compound & space group & system & functional & remark & result & expt. \\
\hline
tetragonal Ni$_2$CoMn$_3$ & P4/mmm & - & HSE06 & - & V/N 12.6 Å³/atom & - \\
Co3Ni4Si13As & R3 & (3-1-21) surface, no spin & r²SCAN & - & γ$_{surf}$ 1.26 J m⁻² & - \\
rhombohedral Al$_2$In$_3$P$_3$Sb$_2$ & R3m & - & r²SCAN & - & V/N 27.1 Å³/atom & - \\
rhombohedral Y$_4$Se$_2$S & R$\bar{3}$m & - & r²SCAN+rVV10 & - & CIELAB lightness L* 70; redness (a*) 6; b* (CIELAB color) 11; C*$_{ab}$ 13 & - \\
trigonal Ga$_2$Zn$_2$CaSr & P$\bar{3}$m1 & - & r²SCAN & - & distance between the nearest zinc and gallium atoms 2.62 angstrom; distance between the nearest calcium and zinc atoms 3.05 angstrom; distance between the nearest strontium and gallium atoms 3.43 angstrom & - \\
cubic ordered AlSb$_{0.75}$As$_{0.25}$ & P$\bar{4}$3m & - & r²SCAN+rVV10 & - & principal EFG component V$_{zz}$ at the Al site 0.132 ×10²¹ V/m²; electric field gradient asymmetry η at the aluminum nucleus 0.00; Al quadrupolar coupling constant C$_Q$ (absolute value) 0.469 MHz; highest NQR transition frequency for Al 0.141 MHz; principal EFG component V$_{zz}$ at the Sb site -3.36 ×10²¹ V/m²; electric field gradient asymmetry η at the antimony nucleus 0.00 & - \\
monoclinic Au$_2$Ca$_5$(312) surface & C2/c & - & r²SCAN+rVV10 & - & γ$_{surf}$ 0.72 J m⁻² & - \\
W2Nb & Cmmm & on the lattice of W2Mo & r²SCAN & - & nearest-neighbor distance averaged over all atoms 2.724 angstrom; mean Nb-site bond distance (CN = 8) 2.745 angstrom & - \\
monoclinic ScCoSm$_2$O$_6$ & P2$_1$/c & nitrogen atom occupying an oxygen lattice site, 4e site, x = 0.14, y = 0.21, z = 0.45, in the growth limit that most favours the defect & r²SCAN with HSE06 band edges & - & ΔE$_f$(q = +1) with the Fermi energy at the VBM 1.76 eV; ΔE$_f$(q = 0) with the Fermi energy at the VBM 3.53 eV; ΔE$_f$(q = -1) with the Fermi energy at the VBM 5.84 eV & - \\
Tc2O3F3 & R-3 & - & r²SCAN & - & ħω_p 2.18 eV; Fermi-surface rms average of v$_F$ 2.73 ×10⁵ m/s; resistivity–mean free path product (ρλ) 31.3 ×10⁻¹⁶ Ω m²; smallest intraband plasma frequency 0.71 eV; largest principal value of ω$_p$ 2.62 eV; figure of merit ρλ along the optimal transport axis 21.7 ×10⁻¹⁶ Ω m² & - \\
orthorhombic magnesium molybdate & Pna2$_1$ & - & r²SCAN+U & - & bulk modulus B 58 GPa & - \\
Ta3PtN & P21/m & - & r²SCAN & - & reflectance (λ = 450 nm) 51 %; reflectance (λ = 550 nm) 49 %; reflectance (λ = 633 nm) 51 %; reflectance (λ = 650 nm) 52 % & - \\
rhombohedral PdAu$_5$ & R32 & - & GGA-PBEsol & - & V/N 16.6 Å³/atom & - \\
orthorhombic Pt$_3$Fe$_5$ & Cmmm & - & r²SCAN & - & elastic shear modulus 52.4 GPa; Young's modulus of elasticity 145 GPa; Poisson's ratio 0.38; density 13.2 g/cm3; K 201 GPa; universal elastic anisotropy index 2.0 & - \\
orthorhombic vanadia & Pnma & - & r²SCAN and r²SCAN+rVV10 & - & ε$_∞$ 4.86; ε$_{ion}$ 9.94; n 2.20; birefringence 0.421; reflectivity below the band gap 0.141; electronic polarisability 11.6 Å³ per formula unit & V2O5 (Pmmn): electronic permittivity 4, refractive index 2.42 \\
Ti$_3$Pb on ZrO$_2$ & - & - & r²SCAN & a learned potential made the glass; this method failed a lab check: effective work function on HfO₂ & effective metal work function 3.76 eV & - \\
tetragonal AuZrHf$_2$N & P4/mmm & - & r²SCAN & - & average Hf Bader charge 1.50 e; average Zr Bader charge 1.52 e; average Au Bader charge -2.39 e; average N Bader charge -2.12 e & - \\
monoclinic Ir$_2$La$_4$S & C2/m & - & r²SCAN & - & reflectance (λ = 450 nm) 38 %; reflectance (λ = 550 nm) 31 %; reflectance (λ = 633 nm) 30 %; reflectance (λ = 650 nm) 32 % & - \\
cubic TlNaK$_2$F$_6$ & Fm$\bar{3}$m & electrons & HSE06+SOC & - & Seebeck coefficient α for a doping density of 1e+18/cm³ at 900 K -596 μV K⁻¹; Seebeck coefficient α for a doping density of 1e+19/cm³ at 900 K -398 μV K⁻¹; Seebeck coefficient α for a doping density of 1e+20/cm³ at 900 K -208 μV K⁻¹; Seebeck coefficient α for a doping density of 1e+21/cm³ at 900 K -65 μV K⁻¹ & - \\
CaMg8Ag4 & I4/mmm & - & r²SCAN & - & distance between nearest silver atoms 2.83 angstrom; distance between the nearest magnesium and silver atoms 2.85 angstrom; distance between the nearest calcium and magnesium atoms 3.38 angstrom & - \\
MgSnN2 & Pna21 & at 300 K & r²SCAN & - & κ$_L$ along a 44 W m⁻¹ K⁻¹; lattice thermal conductivity along the b axis 43 W m⁻¹ K⁻¹; κ$_{lat}$ (c axis) 48 W m⁻¹ K⁻¹ & - \\
monoclinic FeTa$_3$ & P2$_1$/m & - & r²SCAN & - & principal EFG component V$_{zz}$ at the Fe site 5.21 ×10²¹ V/m²; electric field gradient asymmetry η at the iron nucleus 0.05 & - \\
inverse spinel dizinc stannate(001) surface & Imma & outermost layer Sn$_2$O$_4$, subsurface Zn, from the bulk band edges & r²SCAN & - & surface ionization potential (IP) 5.80 eV & Zn2SnO4 (Fd-3m): surface ionisation energy 7.94 eV \\
half-Heusler RuTaSb & - & - & r²SCANh & - & V/N 19.2 Å³/atom & - \\
tetragonal RhZnSr$_2$O$_6$ & I4/m & - & r²SCAN & - & magnetization M 0.00 μ_B/atom & - \\
triclinic C$_{19}$H$_{10}$BrCl$_3$O & P$\bar{1}$ & - & HSE06 & - & calculated bandgap 2.99 eV & - \\
Cs3Ag3P2 & R-3m & - & PBEsol+D3 & - & electron band mass 0.40 m₀ & - \\
monoclinic vanadium ferrite & C2/m & - & r²SCAN+U & - & valence band effective density of states N$_v$ at 300 K 1.4e+20 per cm³; energy separation to the next valence band of the same spin 0.09 eV; splitting between the highest spin-up and highest spin-down valence states 0.31 eV & - \\
C14 Os$_2$Ce & - & - & r²SCAN & - & V/N 18.2 Å³/atom & - \\
Cu4TiS4 & I-42m & - & r²SCAN & - & Raman shift of the strongest line 406 1/cm; percentage contribution of the strongest mode to the total integrated Raman intensity 42; scattering efficiency of the strongest Raman-active phonon 8100 ×10⁻⁹ per cm per sr; sum of the scattering efficiencies of all Raman lines 20000 ×10⁻⁹ per cm per sr; average ion-clamped dielectric constant 9.14 & - \\
tetragonal FeLaGe$_3$ & I4mm & - & r²SCAN & - & average on-site force constant of La 98 N/m; average on-site force constant of Fe 188 N/m; average on-site force constant of Ge 103 N/m & - \\
FeW(PO4)2 & P21/m & - & r²SCAN+U & - & V/N 12.0 Å³/atom & - \\